{"formula": "tetragonal CdRb₂F₄", "sg": "I4/mmm", "case": "biaxially strained by +0.8% in the (001) plane", "xc": "DFT-r2SCAN", "min. optical phonon freq. at Γ (imag. as negative) [cm⁻¹]": 54.88, "mean high-frequency relative permittivity": 2.148, "long-wavelength index of refraction (isotropic average)": 1.466, "double refraction (ne − no)": -0.002}
{"formula": "trigonal Sc₃As₂S", "sg": "P-3m1", "case": "biaxially strained by +2.4% in the (0001) plane", "xc": "PET-OMAD-S (machine-learned potential)", "min. optical phonon freq. at Γ (imag. as negative) [cm⁻¹]": 118.7}
{"formula": "cubic Ag₂CaSr", "sg": "Fm-3m", "xc": "PET-MAD-S 1.6 (machine-learned potential)", "min. optical phonon freq. at Γ (imag. as negative) [cm⁻¹]": 61.23}
{"formula": "tetragonal Pd₅ScSi", "sg": "P4/mmm", "xc": "PET-MAD-S 1.6 (machine-learned potential)", "min. optical phonon freq. at Γ (imag. as negative) [cm⁻¹]": 85.26}
{"formula": "rhombohedral Cd₄BeSe₅", "sg": "R3m", "xc": "DFT-PBEsol", "min. optical phonon freq. at Γ (imag. as negative) [cm⁻¹]": 24.58}
{"formula": "tetragonal Zr₂La₂O₅Se₂", "sg": "I4/mmm", "case": "at a pressure of 6 GPa", "xc": "PET-MAD-S 1.6 (machine-learned potential)", "min. optical phonon freq. at Γ (imag. as negative) [cm⁻¹]": 43.57}
{"formula": "YCoAl2", "sg": "Cmcm", "case": "+0.5% uniaxial strain along [100]", "xc": "PET-OMat-S (machine-learned potential)", "min. optical phonon freq. at Γ (imag. as negative) [cm⁻¹]": 113.7}
{"formula": "tetragonal Ag₅ZrMg₄", "sg": "P4/mmm", "xc": "SevenNet-0 (machine-learned potential)", "min. optical phonon freq. at Γ (imag. as negative) [cm⁻¹]": 38.13}
{"formula": "tetragonal VLaO₄", "xc": "DFT-r2SCAN", "min. optical phonon freq. at Γ (imag. as negative) [cm⁻¹]": 83.92, "mean high-frequency relative permittivity": 3.914, "long-wavelength index of refraction (isotropic average)": 1.978, "double refraction (ne − no)": 0.206}
{"formula": "orthorhombic Nb₅Ti", "sg": "Cmmm", "xc": "HSE03", "min. optical phonon freq. at Γ (imag. as negative) [cm⁻¹]": 60.07}
{"formula": "rhombohedral In₅NP₂As₂", "sg": "R3m", "xc": "DFT-PBEsol", "min. optical phonon freq. at Γ (imag. as negative) [cm⁻¹]": 31.07}
{"formula": "tetragonal YBaSe₂F", "sg": "P4/mmm", "xc": "BEEF-vdW", "min. optical phonon freq. at Γ (imag. as negative) [cm⁻¹]": 45.36}
{"formula": "SnZnS2", "sg": "P63mc", "xc": "rVV10", "min. optical phonon freq. at Γ (imag. as negative) [cm⁻¹]": 23.98}
{"formula": "CaB2HfO6", "sg": "R-3c", "xc": "MACE-MPA-0 (machine-learned potential)", "min. optical phonon freq. at Γ (imag. as negative) [cm⁻¹]": 49.78}
{"formula": "trigonal Zn₅CdS₄Se₂", "sg": "P3m1", "xc": "DFT-PBEsol", "min. optical phonon freq. at Γ (imag. as negative) [cm⁻¹]": 31.38, "mean high-frequency relative permittivity": 6.577, "long-wavelength index of refraction (isotropic average)": 2.565}
{"formula": "tetragonal Zn₃TeN₄", "sg": "I-42m", "xc": "DFT-r2SCAN", "min. optical phonon freq. at Γ (imag. as negative) [cm⁻¹]": 144.9}
{"formula": "tetragonal Al₃InSb₄", "sg": "I-42m", "case": "biaxially strained by -1% in the (100) plane", "xc": "DFT-r2SCAN", "min. optical phonon freq. at Γ (imag. as negative) [cm⁻¹]": 58.75, "mean high-frequency relative permittivity": 11.02, "long-wavelength index of refraction (isotropic average)": 3.320}
{"formula": "rhombohedral BiGaCdTe", "sg": "R3m", "xc": "PET-OMAD-S (machine-learned potential)", "remark": "metallic, and in good metals electrons carry most of the heat; the lattice part leaves out scattering by electrons, so may be too high", "min. optical phonon freq. at Γ (imag. as negative) [cm⁻¹]": 27.55, "mean κ_lat (T = 300 K) [W/(m·K)]": 5.434, "in-plane (⊥ c) lattice thermal conductivity at 300 K [W/(m·K)]": 5.643, "c-axis lattice thermal conductivity at 300 K [W/(m·K)]": 5.017, "direction-averaged lattice contribution to the thermal conductivity at 300 K with every element isotopically pure [W/(m·K)]": 5.496}
{"formula": "trigonal PtSn₂S₃Se₃", "sg": "P3m1", "case": "+2.4% strain along [0001], no Poisson relaxation", "xc": "rVV10", "min. optical phonon freq. at Γ (imag. as negative) [cm⁻¹]": 19.26}
{"formula": "rhombohedral Bi₃Ga₄As", "sg": "R3m", "xc": "DFT-r2SCAN", "remark": "metallic, and in good metals electrons carry most of the heat; the lattice part leaves out scattering by electrons, so may be too high", "min. optical phonon freq. at Γ (imag. as negative) [cm⁻¹]": 28.64, "mean κ_lat (T = 300 K) [W/(m·K)]": 8.571, "in-plane (⊥ c) lattice thermal conductivity at 300 K [W/(m·K)]": 9.068, "c-axis lattice thermal conductivity at 300 K [W/(m·K)]": 7.577, "direction-averaged lattice contribution to the thermal conductivity at 300 K with every element isotopically pure [W/(m·K)]": 8.629}
{"formula": "8H-ZnS", "xc": "DFT-PBEsol", "min. optical phonon freq. at Γ (imag. as negative) [cm⁻¹]": 33.23, "mean κ_lat (T = 300 K) [W/(m·K)]": 29.86, "in-plane (⊥ c) lattice thermal conductivity at 300 K [W/(m·K)]": 31.29, "c-axis lattice thermal conductivity at 300 K [W/(m·K)]": 27.01, "direction-averaged lattice contribution to the thermal conductivity at 300 K with every element isotopically pure [W/(m·K)]": 33.21, "expt.": "ZnS (cubic, F-43m): thermal conductivity 0.27 W/(cm K), or 27 W/(m K) (300 K); ZnS (sphalerite, F-43m): thermal conductivity 26.6 W/(m K) (single crystal, 273 K); ZnS (wurtzite, P63mc): thermal conductivity 27 W/(m K) (in the basal plane)"}
{"formula": "In3GaAs4", "sg": "Pmm2", "xc": "DFT-PBEsol", "min. optical phonon freq. at Γ (imag. as negative) [cm⁻¹]": 46.99}
{"formula": "AcScTeO6", "sg": "P312", "case": "-2% uniaxial strain along [0001]", "xc": "MACE-MPA-0+D3(BJ) (machine-learned potential)", "min. optical phonon freq. at Γ (imag. as negative) [cm⁻¹]": 83.91}
{"formula": "KHBr2", "sg": "C2/c", "case": "on the lattice of KHI2", "xc": "DFT-r2SCAN", "min. optical phonon freq. at Γ (imag. as negative) [cm⁻¹]": -41.23, "mean high-frequency relative permittivity": 2.186, "long-wavelength index of refraction (isotropic average)": 1.478}